Calculated properties

monoclinic MgCd2ZnSb4 (P21), temperature: 600, carriers: electrons, doping: 19
functional: r²SCAN
longitudinal modulus C_L as entered in AMSET: 77 GPa

monoclinic SrP2 (P21/c)
functional: strained cells' stresses (r2SCAN)
longitudinal modulus C_L as entered in AMSET: 78 GPa

orthorhombic CdSbAs (I212121), temperature: 900, bands: hse06, carriers: holes, doping: 19
functional: strained cells' stresses (r2SCAN)
longitudinal modulus C_L as entered in AMSET: 63 GPa

ZnInAsSe (R3m)
functional: strained cells' stresses (r2SCAN+rVV10)
longitudinal modulus C_L as entered in AMSET: 98 GPa

trigonal BiTe4I (P3m1), temperature: 600, bands: hse06, carriers: holes, doping: 19
functional: strained cells' stresses (r2SCAN)
longitudinal modulus C_L as entered in AMSET: 28 GPa

tetragonal Zn2GeAs2I2 (P-4m2), temperature: 600, bands: hse06, carriers: electrons, doping: 19
functional: strained cells' stresses (r2SCAN+rVV10)
longitudinal modulus C_L as entered in AMSET: 53 GPa

rhombohedral Li3Zr4Ni4In3Pb (R3m), temperature: 300, bands: hse06, carriers: electrons, doping: 19
functional: strained cells' stresses (r2SCAN)
longitudinal modulus C_L as entered in AMSET: 212 GPa

monoclinic Ag2In2GeS6 (Cc)
functional: strained cells' stresses (r2SCAN)
longitudinal modulus C_L as entered in AMSET: 60 GPa